{"formula": "MoW2S9", "sg": "Cmmm", "xc": "DFT (r2SCAN)", "unit cell volume [Å³]": 663.6, "number of atoms in the cell": 24}